Calculated properties

We ran RPA, on RPBE's structures on a Pd₃Mg₂Tm₃(101̄0) slab [P6₃/mcm] and found that its adsorption energy ΔE_ads of H at the random-phase approximation (RPA) level is -0.62 eV, its CO adsorption energy (RPA) is -1.88 eV and its ΔE_H* − ΔE_CO* at the RPA level is 1.26 eV.